K6TcF12 (#2) was studied in r²SCAN, where its magnetic moment equals 3.00 μB per formula unit.
Within r²SCAN, Gd2V2O2Se3 (C2/m) is found to have a magnetic moment of 0.00 μB per formula unit.
Within r²SCAN, Mn6FeGaO2 (#225) (remark: another spin order may be lower) is found to have a magnetic moment of 23.90 μB per formula unit.
Within r2SCAN+rVV10, ZrP2Se6 (#146) is found to have a magnetic moment of 0.00 μB per formula unit.
VZrPt2S8 (#156) was studied in SCAN (remark: another spin order may be lower), where its magnetic moment equals 1.05 μB per formula unit.
Within r2SCAN+rVV10, SrZnSnSe4 (I222) is found to have a magnetic moment of 0.00 μB per formula unit.
gamma-TiCu (#129) was studied in r2SCAN+rVV10, where its magnetic moment equals 0.00 μB per formula unit.
Within r²SCAN, MgMn2As2 (#164) is found to have a magnetic moment of 0.00 μB per formula unit.